Simulation summary

r²SCAN+rVV10 gives TaFeRuIn [#216] a crystal density of 12.25 g/cc, an energy above the lowest-energy combination of other phases of 126 meV atom⁻¹, a cohesive energy of 5.78 eV atom⁻¹ and a DOS(E_F) of 0.68 per eV per atom. DFT-PBEsol gives PdSnSb2 [#65] a min. optical phonon freq. at Γ (imag. as negative) of 58.58 cm-1. DFT (r2SCAN) gives Sn substituting for In in InGa3Al2As6 [P1] (1 in 4) a unit-cell parameter a of 4.065 Å, a lattice constant b of 7.068 Å, a c-axis lattice parameter of 10.78 Å, a ⟨d_NN⟩ (dopant site, 4-fold coordination) of 2.601 Å and a volumetric strain based on volume per atom of 0.740 %. r²SCAN+rVV10 predicts that non-crystalline Ta2O5–SiO2 (81.8 mol% Ta2O5, 18.2 mol% SiO2) (remark: a learned potential made the glass) has a mass per unit volume of 6.895 g/cc, an elastic modulus (E) of 90.009 GPa, an average cation coordination of 5.408, an average distance between bonded atoms of 1.924 Å and a per-atom formation energy of -3.010 eV atom⁻¹. DFT (r2SCAN) gives MnRh4CuGa2 [P4/mmm] (remark: metallic, and in good metals electrons carry most of the heat) a B/G of 2.40, a longitudinal sound velocity of 5.56 km/s, a transverse wave speed c_T of 2.87 km/s, a mean sound speed of 3.22 km/s, a θ_Debye of 404 K and a κ_min of 1.1 W/mK. r²SCAN+rVV10 gives graphite/single-layer ZrSe2 an unrelaxed work of adhesion of 0.292 J m⁻², an interfacial separation d_int of 3.46 Å, a contact work function of 4.42 eV and a vacuum level shift on adding the 2D layer of 0.763 eV. r²SCAN+rVV10 gives Ba7I2Br12 [#174] an average Bader volume per Ba atom of 27.5 Å3, an average Bader volume per I atom of 55.9 Å3 and an average Bader volume per Br atom of 36.3 Å3. PBEsol+SOC predicts that rhodium on the cadmium site in Cu2CdSiS4 [#31] (1 out of 4) has a total magnetization of the cell of 1 Bohr magnetons, a largest single-site spin moment (m_max) of 0.564 Bohr magnetons and a maximum absolute local orbital moment of 0.135 Bohr magnetons. DFT (r2SCAN) predicts that YCo2CP [#63] has an orbital-resolved DOS at E_F for Y 4d (eV⁻¹ per Y atom) of 0.42, an orbital-resolved DOS at E_F for Co 3d (eV⁻¹ per Co atom) of 0.82, an orbital-resolved DOS at E_F for C 2p (eV⁻¹ per C atom) of 0.34 and an orbital-resolved DOS at E_F for P 3p (eV⁻¹ per P atom) of 0.18. hybrid DFT (HSE06) predicts that Mg4SnSi [#166] has a calculated VBM–CBM gap of 0.26 eV. r²SCAN+rVV10 gives amorphous Si57Ca22Al21 oxynitride with 21% N (remark: a learned potential made the glass) a Cahill–Pohl κ_min at 300 K of 1.2 W/mK, a high-temperature k_min from the Cahill model of 1.4 W/mK, a longitudinal speed of sound of 6.58 km/s and a transverse sound velocity v_t of 3.69 km/s. DFT (r2SCAN) gives GdMg [P4/mmm] a minimum Gd–Mg interatomic distance of 3.33 Å. DFT (r2SCAN) predicts that ZrRhGa4 [#63] has an imaginary part of the interband dielectric function at 0.5 eV of 44, an imaginary part of the interband dielectric function at 0.75 eV of 43, an imaginary part of the interband dielectric function at 1 eV of 34, an imaginary part of the interband dielectric function at 1.25 eV of 30, an imaginary part of the interband dielectric function at 1.5 eV of 31 and an imaginary part of the interband dielectric function at 2 eV of 28. DFT (r2SCAN) predicts that BaMgIn2Al [#119] has a shear modulus of elasticity of 30.2 GPa, an elastic modulus (E) of 73.4 GPa, a Poisson ratio of 0.21, a crystal density of 4.98 g/cc, a bulk modulus of elasticity of 42.9 GPa and an A_U of 0.15. r²SCAN+rVV10 predicts that Er7C2NI12 [#2] has an E_form of -1.53 eV atom⁻¹. DFT (r2SCAN) predicts that orthorhombic Sc2Mo3O12 has a Sc 3d electron count per atom (filled states) of 1.1, a Sc 3d-band center vs. VBM (occupied states) of -2.51 eV, a Mo 4d electron count per atom (filled states) of 3.4, a Mo 4d-band center vs. VBM (occupied states) of -3.49 eV, an O 2p electron count per atom (filled states) of 4.8 and an O 2p-band center vs. VBM (occupied states) of -1.78 eV.